r2SCAN predicts that α′-Ag3In (space group Pm-3m) has an enthalpy of formation of -0.04 eV/atom.
r2SCAN gives a (101) slab of LaPdGa (space group Pnma) (La termination above Pd, La and Ga) an electron work function of 2.59 eV.
r2SCAN+rVV10 with HSE06 band edges predicts that a film of WN(10-10) on MgO(100) (remark: this method failed a lab check: a barrier's change between two metals on one substrate) has a barrier height ΦBn of 3.11 eV and a barrier height ΦBp of 3.58 eV.
HSE06 predicts that UNi2Ge2 (space group I4/mmm) (biaxial ε∥ = +2%, (100) plane) has an average DOS within approximately ±0.4 eV of the Fermi level of 0.424 states/eV per atom and a largest on-site spin moment of 2.087 μB.
r2SCAN predicts that Y4Mg3Rh (space group P4/mmm) has a ρλ along the worst axis of 23.2 ×10⁻¹⁶ Ω m².
HSE06 gives Tl2SeBr2Cl4 (space group I4/mmm) a calculated band gap of 2.58 eV.
r2SCAN+U predicts that Sr2CoGe2O7 (space group P-421m) has an average atomic basin volume of strontium from Bader analysis of 17.5 Å^3, an average atomic basin volume of cobalt from Bader analysis of 11.3 Å^3, an average atomic basin volume of germanium from Bader analysis of 8.4 Å^3 and an average atomic basin volume of oxygen from Bader analysis of 16.5 Å^3.
r2SCAN predicts that Mg5P8 (space group C2/m) has a bulk modulus B of 67 GPa.